DFT results

[r2SCAN] Ba8Ca3 in No. 12: unit cell volume (22 atoms) = 1306 Å³
[rev-vdW-DF2] CoAuSb4 in C2/m: unit cell volume (Z = 2) = 274.1 Å³
[r2SCAN] Hf3Sn in No. 221: cell volume V = 86.09 Å³, number of atoms in the cell = 4
[PBEsol] Sc4Mn4Pb3Si in I4mm: cell volume (24 atoms) = 448.1 Å³
[r2SCAN+rVV10] FeMn5 in No. 38: volume of the conventional unit cell (Z = 2) = 122.8 Å³, volume per atom = 10.23 Å³
[r2SCAN] OScV in No. 129: unit-cell volume = 72.30 Å³, number of formula units Z = 2, volume per atom = 12.05 Å³
[MACE-MPA-0 (machine-learned potential)] GeHf4Si3V4 in No. 38: cell volume V = 386.1 Å³, number of atoms in the cell = 24
[r2SCAN+rVV10] Nb3Co4Ge2Si2 in Immm: cell volume V = 290.3 Å³, number of atoms in the cell = 22
[r2SCAN] lead scandium antimonate in No. 44: unit cell volume (Z = 2) = 271.0 Å³
[SevenNet-0 (machine-learned potential)] Li2CaNb2O7 in I4/mmm: unit cell volume (24 atoms) = 293.6 Å³
[r2SCAN+D4] In7P5Sb2 in No. 160: volume of the conventional unit cell (hexagonal axes, Z = 3) = 1176 Å³
[PBEsol] CCrNNb in No. 123: unit cell volume (4 atoms) = 39.63 Å³, volume per atom = 9.908 Å³
[r2SCAN+U] Fe4O5 in No. 63: unit cell volume (Z = 4) = 361.8 Å³
[BEEF-vdW] Nb2PdPt5 in No. 21: unit cell volume (Z = 2) = 257.2 Å³, volume per atom = 16.07 Å³
[HSE06] lithium aluminum iodide in No. 82: volume of the conventional unit cell (Z = 2) = 521.8 Å³, volume per atom = 43.48 Å³
[MACE-MPA-0 (machine-learned potential)] CGeSn6 in No. 6: unit cell volume = 230.3 Å³, number of atoms in the cell = 8, volume per atom = 28.79 Å³
[PBEsol] BaCaO6RuSr in No. 216 (remark: not the ground state): cell volume = 555.1 Å³, number of atoms in the cell = 40
[r2SCAN+rVV10] In2Se3Ti in No. 11: volume of the unit cell = 296.2 Å³, number of formula units Z = 2, volume per atom = 24.69 Å³
[r2SCAN+rVV10] MnSnTe4Tl2 in No. 121: volume of the unit cell (Z = 2) = 513.0 Å³, volume per atom = 32.06 Å³
[HSE06] NTaV2 in No. 12: cell volume = 97.28 Å³, number of atoms in the cell = 8
[PBEsol] InGaAlP3 in P3m1: unit cell volume (12 atoms) = 262.9 Å³, volume per atom = 21.90 Å³
[r2SCAN+rVV10] dialuminum tritelluride in No. 9: unit cell volume (20 atoms) = 634.4 Å³
[r2SCAN] Au3OsPd8Sn12 in No. 10: cell volume V = 495.8 Å³, number of atoms in the cell = 24
[r2SCAN] Ag2Au7Na3 in No. 166: unit cell volume (hexagonal axes) = 732.2 Å³, number of atoms in the cell = 36, volume per atom = 20.34 Å³